SrCs2I4 [C2/m, #12]
functional: r2SCAN+rVV10
mh* along [10−1]: 0.51 m_e
b-axis hole effective mass: 1.9 m_e
hole effective mass mh* at 22° to the [101] axis: 3.0 m_e

MoNpCrO6 [P-31c, #163]
functional: r2SCAN+U
mh* (ab plane): 3.7 m_e
mh* (∥ c): 2.1 m_e

YSrBaSbO6 [P222, #16]
functional: r²SCAN
mh* (∥ c): 2.0 m_e
effective mass of holes in the a direction: 2.2 m_e
b-axis hole effective mass: 4.6 m_e

PdY2SrO6 [P2_1/c, #14]
functional: r²SCAN
effective mass of holes in the a direction: 1.7 m_e
b-axis hole effective mass: 3.8 m_e
hole effective mass perpendicular to the ab plane: 11 m_e

Gd4Si3S12 [P2_1/c, #14]
functional: r²SCAN
b-axis hole effective mass: 1.7 m_e
effective mass of holes in the a direction: 3.1 m_e
hole effective mass perpendicular to the ab plane: 27 m_e

Ti5CaBa4O15 [P4/mmm, #123]
functional: r²SCAN
mh* (ab plane): 1.9 m_e
mh* (∥ c): 4.4 m_e

CaK2H3F [Immm, #71]
functional: r²SCAN
mh* (∥ c): 1.4 m_e
effective mass of holes in the a direction: 2.2 m_e
b-axis hole effective mass: 9.7 m_e

RbBF4 [Cmcm, #63]
functional: r²SCAN
effective mass of holes in the a direction: 25 m_e
b-axis hole effective mass: 35 m_e

VTl2Br5Cl [I4mm, #107]
functional: r2SCAN+U+rVV10
mh* (ab plane): 1.4 m_e
mh* (∥ c): 1.0 m_e

C4H7N3O4S [P2_1/c, #14]
functional: r2SCAN+rVV10
effective mass of holes in the a direction: 1.8 m_e
b-axis hole effective mass: 16 m_e

C11H7ClO3 [P-1, #2]
functional: r2SCAN+rVV10
hole effective mass at 9 degrees from the crystallographic a direction: 5.7 m_e
effective mass of holes at 10° to the ac-plane normal: 11 m_e
hole effective mass at 4 degrees from the direction perpendicular to the ab plane: 36 m_e

HgTl2Cl2F2 [I4/mmm, #139]
functional: r2SCAN+rVV10
mh* (ab plane): 1.6 m_e
mh* (∥ c): 1.4 m_e

PuNaRbCl6 [P-31c, #163]
functional: r2SCAN+rVV10
mh* (ab plane): 8.6 m_e
mh* (∥ c): 47 m_e

C15H13N3O2 [P-1, #2]
functional: r2SCAN+rVV10
hole effective mass at 5 degrees from the crystallographic a direction: 15 m_e
hole mass mh at 9° off the b-axis: 35 m_e

ErO2H2Cl [P2_1/m, #11]
functional: r2SCAN+rVV10
hole effective mass at 7 degrees from the crystallographic a direction: 0.72 m_e
hole effective mass at 7 degrees from the direction perpendicular to the ab plane: 3.5 m_e
b-axis hole effective mass: 3.9 m_e

Sn2In2CsCl7 [Imm2, #44]
functional: r2SCAN+rVV10
effective mass of holes in the a direction: 0.25 m_e
mh* (∥ c): 1.4 m_e

AuHfF6 [I4/mmm]
functional: r²SCAN
mh* (ab plane): 0.91 m_e

C4H3BrN2 [P2_1/c, #14]
functional: r2SCAN+rVV10
hole effective mass at 5 degrees from the crystallographic a direction: 1.0 m_e
b-axis hole effective mass: 2.3 m_e
hole effective mass at 5 degrees from the direction perpendicular to the ab plane: 12 m_e

C12H15N5O3 [P-1, #2]
functional: r2SCAN+rVV10
hole effective mass mh* at 10° to the [111] axis: 27 m_e
hole effective mass mh* at 17° to the [1−10] axis: 43 m_e

NpSn2F8 [C2/m]
functional: r2SCAN+rVV10
mh* (∥ c): 2.7 m_e
b-axis hole effective mass: 3.4 m_e

KRb2AsO4 [I-42m, #121]
functional: r²SCAN
mh* (ab plane): 2.4 m_e

La2NiPuO8 [P-1]
functional: r2SCAN+U
effective mass of holes at 24° to the ac-plane normal: 2.2 m_e
valence-band hole effective mass at an angle of 15° to c: 5.6 m_e
hole effective mass at 19 degrees from the crystallographic a direction: 17 m_e

FeCrP2O8 [P2_1/m, #11]
functional: r2SCAN+U
b-axis hole effective mass: 9.1 m_e
effective mass of holes in the a direction: 9.3 m_e

ReRaH9 [P6_3/mmc, #194]
functional: r²SCAN
mh* (ab plane): 1.9 m_e
mh* (∥ c): 1.1 m_e

Ba3TeO6 [R-3, #148]
functional: r²SCAN
mh* (ab plane): 5.6 m_e
mh* (∥ c): 6.8 m_e

Al2Mn6Ca7SrO20 [P1, #1]
functional: r2SCAN+U
hole mass mh at 12° off the b-axis: 1.2 m_e
hole effective mass at 12 degrees from the direction perpendicular to the ab plane: 3.1 m_e
hole eff. mass (3° from bc-plane normal): 10 m_e

CaCd3Br8 [R-3m]
functional: r2SCAN+rVV10
mh* (ab plane): 3.9 m_e
mh* (∥ c): 1.5 m_e

Cs2Y2USe6 [C2/m]
functional: r2SCAN+rVV10
b-axis hole effective mass: 4.4 m_e
effective mass of holes in the a direction: 11 m_e

C16H17ClN2O3 [P-1]
functional: r2SCAN+rVV10
hole effective mass at 9 degrees from the crystallographic a direction: 12 m_e
effective mass of holes at 9° to the ac-plane normal: 15 m_e

V3SBr7 [Cm, #8]
functional: r2SCAN+U+rVV10
hole effective mass mh* at 15° to the [10−1] axis: 3.0 m_e
hole effective mass mh* at 25° to the [101] axis: 5.1 m_e
b-axis hole effective mass: 13 m_e

PtPbF6 [R-3m, #166]
functional: r²SCAN
mh* (ab plane): 4.9 m_e
mh* (∥ c): 1.0 m_e

NpYK2Se4 [P2/m, #10]
functional: r2SCAN+rVV10
b-axis hole effective mass: 0.31 m_e
hole eff. mass (10° from bc-plane normal): 12 m_e
valence-band hole effective mass at an angle of 10° to c: 36 m_e